crystal  symmetry  case  method  result
AuGeV6  #200  -  r2SCAN meta-GGA  Ge 4p electron count per atom (filled states) 3.3; centroid of the occupied Ge 4p PDOS (EF = 0) -3.65 eV
RbMnCl3·2H2O  P-1  (011) surface, ending in Rb over Cl  r2SCAN+U  displacement of surface rubidium atoms away from the middle of the slab -0.29 angstrom